Computed values

With r2SCAN+rVV10, we obtain for orthorhombic AlBa3Sb3 in No. 64 (300 K) a phonon frequency below which 50% of the heat is carried for a grain size of 100 nm of 34 cm-1 and a phonon frequency below which 90% of the heat is carried for a grain size of 100 nm of 77 cm-1.
With DFT (r2SCAN), we obtain for orthorhombic TeO3 in No. 62 (600 K) a phonon frequency below which 50% of the heat is carried for a grain size of 100 nm of 121 cm-1 and a phonon frequency below which 90% of the heat is carried for a grain size of 100 nm of 215 cm-1.
Calculations on rhombohedral PrCsS2 in No. 166 (300 K) with r2SCAN+rVV10 yield a phonon frequency below which 50% of the heat is carried for a grain size of 100 nm of 58 cm-1 and a phonon frequency below which 90% of the heat is carried for a grain size of 100 nm of 121 cm-1.
Calculations on monoclinic HfPdSr2O6 in No. 14 (600 K) with DFT (r2SCAN) yield a phonon frequency below which 50% of the heat is carried for a grain size of 100 nm of 77 cm-1 and a phonon frequency below which 90% of the heat is carried for a grain size of 100 nm of 398 cm-1.
Calculations on BaSnSi3O9 in P-6c2 (at 300 K) with DFT (r2SCAN) yield a phonon frequency below which 50% of the heat is carried for a grain size of 100 nm of 81 cm-1 and a phonon frequency below which 90% of the heat is carried for a grain size of 100 nm of 308 cm-1.
With DFT (r2SCAN), we obtain for tetragonal InLa5S8 in No. 82 (300 K) a phonon frequency below which 50% of the heat is carried for a grain size of 100 nm of 39 cm-1 and a phonon frequency below which 90% of the heat is carried for a grain size of 100 nm of 124 cm-1.
With DFT (r2SCAN), we obtain for orthorhombic Er2SrS4 in No. 62 (600 K) a phonon frequency below which 50% of the heat is carried for a grain size of 100 nm of 49 cm-1 and a phonon frequency below which 90% of the heat is carried for a grain size of 100 nm of 114 cm-1.
With r2SCAN+U, we obtain for MnTi(BO3)2 in R-3 (at 300 K) a phonon frequency below which 50% of the heat is carried for a grain size of 100 nm of 126 cm-1 and a phonon frequency below which 90% of the heat is carried for a grain size of 100 nm of 276 cm-1.
With r2SCAN+rVV10, we obtain for monoclinic ordered SnSe1.5S0.5 in No. 6 (300 K) a phonon frequency below which 50% of the heat is carried for a grain size of 100 nm of 64 cm-1 and a phonon frequency below which 90% of the heat is carried for a grain size of 100 nm of 111 cm-1.
Calculations on NiAl2O4 in P4122 (at 300 K) with r2SCAN+U yield a phonon frequency below which 50% of the heat is carried for a grain size of 100 nm of 131 cm-1 and a phonon frequency below which 90% of the heat is carried for a grain size of 100 nm of 316 cm-1.
Calculations on cubic MnBa2TeO6 in No. 225 (300 K) with r2SCAN+U yield a phonon frequency below which 50% of the heat is carried for a grain size of 100 nm of 87 cm-1 and a phonon frequency below which 90% of the heat is carried for a grain size of 100 nm of 222 cm-1.
Calculations on orthorhombic ordered Mg0.5Hg0.5S in No. 26 (300 K) with DFT (r2SCAN) yield a phonon frequency below which 50% of the heat is carried for a grain size of 100 nm of 96 cm-1 and a phonon frequency below which 90% of the heat is carried for a grain size of 100 nm of 192 cm-1.